First-principles data

monoclinic ordered Sn0.25Si0.75 (P21/m, #11) by DFT (PBEsol) => conventional cell volume (8 atoms) 183.4 Å³
monoclinic BiAg11 (C2/m, #12) by DFT (PBEsol) => conventional cell volume (48 atoms) 855.4 Å³
trigonal CeCs2Br6 (P-3m1, #164) by r2SCAN+rVV10 => conventional cell volume (Z = 1) 328.7 Å³
monoclinic NbTe2 by MACE-MPA-0 (machine-learned potential) => conventional cell volume (18 atoms) 497.2 Å³
monoclinic Hf3Sc2YN6 (C2/m, #12) by PET-OMAD-S (machine-learned potential) => conventional cell volume 281.2 Å³, number of atoms in the cell 24
rhombohedral CeOI2 (R3m, #160) by r2SCAN+rVV10 => conventional cell volume (hexagonal axes) 327.0 Å³, number of atoms in the cell 12
rhombohedral SnRb4Cl6 (R-3c, #167) by r2SCAN+rVV10 => conventional cell volume (hexagonal axes, 66 atoms) 2135 Å³
ThNi2H2 (P6/mmm) by DFT (PBEsol) => conventional cell volume (5 atoms) 55.12 Å³
CdAlSbTe (R3m) by DFT (r2SCAN) => conventional cell volume (hexagonal axes) 385.1 Å³, number of formula units Z 3, volume per atom 32.09 Å³
Mn2Ni (Pnma) by DFT (r2SCAN) => conventional cell volume (12 atoms) 155.2 Å³
orthorhombic SnLaMg (Fmmm, #69) by DFT (r2SCAN) => conventional cell volume (24 atoms) 696.0 Å³
tetragonal Ta2NaLiO6 (P4/mmm, #123) by SevenNet-l3i5+D3(BJ) (machine-learned potential) => conventional cell volume (10 atoms) 123.7 Å³
rock-salt CaSe (Fm-3m) by DFT (PBEsol) => conventional cell volume (Z = 4) 203.1 Å³
URuB4 (Cmmm) by DFT (r2SCAN) => conventional cell volume 244.8 Å³, number of formula units Z 4
face-centered cubic Cu by PET-OMat-S (machine-learned potential) => conventional cell volume 47.13 Å³, number of atoms in the cell 4
Tl2PbMgTe4 (I-42m) by hybrid DFT (HSE06) => conventional cell volume (16 atoms) 542.2 Å³, volume per atom 33.89 Å³